r²SCAN run on HfVAs [Pnma] finished: quadrupole coupling size (V) = 3.44 MHz, highest NQR line (V) = 0.736 MHz, field gradient Vzz (As) = -3.24 ×10²¹ V/m², field gradient's asymmetry (As) = 0.90, quadrupole coupling size (As) = 24.4 MHz, highest NQR line (As) = 13.7 MHz
r²SCAN run on InAsO3 [R3m] finished: quadrupole coupling size (As) = 211 MHz, highest NQR line (As) = 106 MHz, field gradient Vzz (O) = -10.0 ×10²¹ V/m², field gradient's asymmetry (O) = 0.65, quadrupole coupling size (O) = 6.19 MHz, highest NQR line (O) = 1.74 MHz
r²SCAN run on BaGaH₄I [C2/m] finished: quadrupole coupling size (Ga) = 22.0 MHz, highest NQR line (Ga) = 11.5 MHz, field gradient Vzz (I) = -8.31 ×10²¹ V/m², field gradient's asymmetry (I) = 0.31, quadrupole coupling size (I) = 138 MHz, highest NQR line (I) = 40.7 MHz
r2SCAN+rVV10 run on CsPdH [Cmcm] finished: quadrupole coupling size (H) = 0.043 MHz, highest NQR line (H) = 0.039 MHz
r²SCAN run on CrAlGe [Fdd2] finished: quadrupole coupling size (Al) = 5.92 MHz, highest NQR line (Al) = 1.69 MHz, field gradient Vzz (Ge) = -6.48 ×10²¹ V/m², field gradient's asymmetry (Ge) = 0.62, quadrupole coupling size (Ge) = 30.7 MHz, highest NQR line (Ge) = 4.96 MHz
r²SCAN run on CoNi₂InB [P4/mmm] finished: quadrupole coupling size (Ni) = 4.70 MHz, highest NQR line (Ni) = 2.48 MHz, field gradient Vzz (In) = 2.66 ×10²¹ V/m², field gradient's asymmetry (In) = 0.00, quadrupole coupling size (In) = 49.7 MHz, highest NQR line (In) = 8.29 MHz
r²SCAN run on CsKSnO₃ [C2/c] finished: quadrupole coupling size (K) = 3.29 MHz, highest NQR line (K) = 1.75 MHz, field gradient Vzz (Sn) = -9.84 ×10²¹ V/m², field gradient's asymmetry (Sn) = 0.96
r²SCAN run on potassium strontium carbonate fluoride [P6̄m2] finished: quadrupole coupling size (O) = 6.97 MHz, highest NQR line (O) = 1.85 MHz, field gradient Vzz (F) = -1.09 ×10²¹ V/m², field gradient's asymmetry (F) = 0.00